First-principles data

When D022 Pd3Nb(001) surface (terminated by a half layer of Pd over NbPd) is calculated with r²SCAN, the direction-averaged surface stress (tensile positive) is 2.4 N/m.